Simulation summary

r2SCAN+rVV10 run on triclinic C24H26N8 in P-1, triclinic finished: average C Bader charge = 0.28 e, average H Bader charge = 0.05 e, average N Bader charge = -0.98 e
r2SCAN+rVV10 run on Sc4SnTe3 in I4/mmm finished: first-neighbor distance r(Sc–Sn) = 2.84 Å, first-neighbor distance r(Sc–Te) = 2.93 Å